DFT results

r2SCAN+U+rVV10 run on monoclinic KCoScBr6 [C2, #5] finished: volume = 31.1 Å³/atom
r2SCAN+rVV10 run on monoclinic Cs2Tl2Te2Se [C2/m, #12] finished: field gradient Vzz (Te) = -19.1 ×10²¹ V/m², field gradient's asymmetry (Te) = 0.09, field gradient Vzz (Se) = 49.4 ×10²¹ V/m², field gradient's asymmetry (Se) = 0.03
HISS run on monoclinic Ba2MgO3 [C2/c, #15], (001) surface, 6.2 Å thick film finished: theoretical smallest direct gap = 4.218 eV
CHGNet 0.3.0 (machine-learned potential) run on tetragonal Ti5Se4 [I4/m, #87] finished: volume = 18.4 Å³/atom